Simulation summary

According to DFT-r2SCAN, CrIr3 (Pm-3m) has a volume of the unit cell (4 atoms) of 55.12 Å³.

At the DFT-r2SCAN level, NiAs-type NbS (P63/mmc) shows a volume of the unit cell (Z = 2) of 62.44 Å³.

At the DFT-r2SCAN level, YZr4N4 (C2/m) shows a volume of the unit cell of 251.8 Å³, a number of formula units Z of 2 and a volume per atom of 13.99 Å³.

According to r²SCAN+U, MoTeO6 (P21/c) has a volume of the unit cell (32 atoms) of 386.6 Å³.

At the DFT-PBE level, Sr2SbPO6 (Fm-3m) shows a volume of the unit cell (Z = 4) of 508.4 Å³.

At the r²SCAN+rVV10 level, C18H17NO (P-1) shows a volume of the unit cell (74 atoms) of 640.1 Å³.

According to DFT-PBEsol, Au2ZnSnTe4 (I-42m) has a volume of the unit cell of 494.3 Å³ and a number of formula units Z of 2.

At the r²SCAN+U level, Li4Fe3F12 (P1) shows a volume of the unit cell (Z = 1) of 208.4 Å³ and a volume per atom of 10.97 Å³.

At the DFT-r2SCAN level, PdCu2Al (P4/mmm) shows a volume of the unit cell of 51.62 Å³, a number of formula units Z of 1 and a volume per atom of 12.90 Å³.

According to r²SCAN+U+rVV10, orthorhombic perovskite CaMnO3 has a volume of the unit cell (20 atoms) of 204.6 Å³ and a volume per atom of 10.23 Å³.

According to r²SCAN+D3(BJ), AuInF5 (P4/n) has a volume of the unit cell (14 atoms) of 209.0 Å³.

At the r²SCAN+rVV10 level, Ta7NbPb (Imm2) shows a volume of the unit cell (18 atoms) of 333.5 Å³.